Calculated properties

Tb₂CuGe₄O₁₂ [P1̄], (110) surface, O termination above GeO, O and O by r2SCAN -> O surface-atom displacement along the outward normal, referenced to the slab center -0.23 Å
Cu$_{2}$AgRb$_{2}$F$_{7}$ [I4/mmm] by r2SCAN+U -> hull distance 61 meV/atom, crystal density 5.02 g/cm³
SnInFe$_{2}$O$_{6}$ [P1] by r2SCAN+U -> average Fe vibrational frequency ω$_{av}$ 227 cm^-1, average In vibrational frequency ω$_{av}$ 170 cm^-1, average Sn vibrational frequency ω$_{av}$ 204 cm^-1, average O vibrational frequency ω$_{av}$ 431 cm^-1
PtPdS$_{2}$ [Pmmm], electron transport by HSE06 + SOC -> S at carrier concentration 1e+18 cm⁻³ and T = 900 K -543 μV/K, S at carrier concentration 1e+19 cm⁻³ and T = 900 K -428 μV/K, S at carrier concentration 1e+20 cm⁻³ and T = 900 K -244 μV/K, S at carrier concentration 1e+21 cm⁻³ and T = 900 K -98 μV/K
Y$_{4}$BCl$_{5}$ [C2/m] by r2SCAN+rVV10 -> reflectivity for light of wavelength 450 nm 20 %, reflectivity for light of wavelength 550 nm 26 %, reflectivity for light of wavelength 633 nm 26 %, reflectivity for light of wavelength 650 nm 26 %
BeO [P63mc], F migration by the interstitial mechanism, wurtzite, charge +1 by r2SCAN (remark: At the highest saddle the closed shell isn't the lowest electronic state) -> 3D migration barrier 2.26 eV
ZnAs2 [P21/c] by r2SCAN -> rigidity modulus 34.7 GPa, E 87.4 GPa, ν 0.26, crystal density 5.12 g/cm³, bulk modulus 60.3 GPa, A^U 0.43 [lab value: density = 4.94 g/cm³ (monoclinic), bulk modulus = 56 GPa]
K8TiAs4 [Fd-3m] by r2SCAN+rVV10 -> average on-site IFC (K) 30 N/m, average on-site IFC (Ti) 157 N/m, average on-site IFC (As) 69 N/m
Au$_{4}$SrP$_{2}$ [R-3m] by PET-MAD-S 1.6 (machine-learned potential) -> lowest ω$_{opt}$(Γ) (< 0 if imaginary) -59.26 cm^-1
Bi$_{2}$Ni$_{2}$HfMg [I-42d] by r2SCAN + SOC (remark: The undoped crystal's own electrons and holes change the coefficient by 10 μV/K or more up to 10¹⁸ per cm³ at 300 K, up to 10¹⁹ at 600 K and up to 10²⁰ at 900 K, and the second set's often at heavier doping and lower temperature too. Those values hang on the gap, and on giving electrons and holes the same relaxation time. HSE06 gives these bands a gap of 0.26 eV) -> Seebeck coefficient S$_{a}$ of the undoped material at 300 K -8 μV/K, Seebeck coefficient S$_{a}$ of the undoped material at 600 K -2 μV/K, Seebeck coefficient S$_{a}$ of the undoped material at 900 K -3 μV/K, undoped thermopower at 300 K with ∇T along c 264 μV/K, undoped thermopower at 600 K with ∇T along c 94 μV/K, undoped thermopower at 900 K with ∇T along c 73 μV/K
VNb$_{2}$TaTe$_{8}$ [R3m] by r2SCAN+rVV10 -> DOS at E$_{F}$ with SOC 0.45 per eV per atom
Ti$_{2}$ZrS$_{2}$Se$_{4}$ [C2/m] by rVV10 -> lowest ω$_{opt}$(Γ) (< 0 if imaginary) 57.90 cm^-1
AgZrSi [P-6m2] by r2SCAN -> Si-site V$_{zz}$ 3.33 ×10²¹ V/m², EFG asymmetry parameter η at the Si site 0.00
VAlZnO$_{4}$ [Imma] by r2SCAN+U -> B/G ratio 2.26, P-wave velocity V$_{P}$ 8.01 km s⁻¹, shear wave velocity 4.22 km s⁻¹, mean acoustic wave velocity 4.72 km s⁻¹, T$_{Debye}$ 651 K, glass limit of κ$_{lat}$ 2.0 W/m-K
PuRhMgO$_{6}$ [P-31c] by r2SCAN shifted to the HSE06 gap -> calculated offset of the absorption onset above the band gap 0.14 eV, direct absorption onset at α = 10 μm⁻¹ 2.07 eV, direct absorption coefficient at 589 nm 13 per μm, ideal solar conversion efficiency of a 0.5 micron thick PV cell without phonon-assisted absorption 21.8 %
SnAu$_{3}$P$_{7}$ [P2$_{1}$/m], at 600 K by r2SCAN -> median mean free path of heat-carrying phonons 16 nm, median heat-carrier speed 2.2 km s⁻¹, median heat-carrier lifetime 6.6 ps
Ruddlesden-Popper Sr2HfO4 [I4/mmm], N on O's site, site 4c at 0 0.5 0 by r2SCAN with HSE06 band edges (remark: further charges may be stable; The perfect crystal gains by a distortion that a defect or a carrier set off in another calculation, so it is probably unstable at 0 K, and these numbers are for the undistorted form) -> number of unpaired electrons per defect of charge +3 2, number of unpaired electrons per defect of charge +2 1, number of unpaired electrons per defect of charge +1 0.00, number of unpaired electrons per defect of charge 0 1, number of unpaired electrons per defect of charge -1 0.00
Fe$_{2}$NbSr$_{3}$S$_{9}$ [P-3m1] by r2SCAN -> net magnetic moment μ 0.56 μB/atom
ZnPt$_{2}$ [C2/m] by r2SCAN -> C$_{abs}$/V of a small sphere in water (400–700 nm) 13 μm²/μm³, C$_{abs}$/V of a small sphere in water (700–1350 nm) 4.6 μm²/μm³
Ba$_{2}$GeSe$_{5}$ [P2$_{1}$/c] by r2SCAN+rVV10 -> Ge-site V$_{zz}$ 5.50 ×10²¹ V/m², EFG asymmetry parameter η at the Ge site 0.35, size of the Ge NMR quadrupolar coupling C$_{Q}$ 26.1 MHz, highest NQR transition frequency for Ge 4.31 MHz
SnIn$_{2}$MgAs$_{4}$ [I-42m], Ge atom occupying an As lattice site by r2SCAN+rVV10, against HSE06's band edges -> distance of the deepest charge transition level from the closer band edge 0.29 eV, acceptor level above the VBM 0.29 eV, classical carrier capture barrier ΔE$_{b}$ 0.97 eV, photon energy at the acceptor emission maximum 0.55 eV
MnMgGe$_{2}$O$_{6}$ [P2$_{1}$/c] by HSE06 -> calculated lowest direct bandgap 2.80 eV
Al$_{2}$AuCuS$_{4}$ [I-42m] by HSE06 -> calculated lowest direct bandgap 2.13 eV, calculated band-gap energy (incl. SOC) 2.06 eV, calculated min. direct gap (incl. SOC) 2.06 eV
Y4RhGa [C2/c] by r2SCAN -> largest local spin moment inside an integration sphere 0.08 Bohr magnetons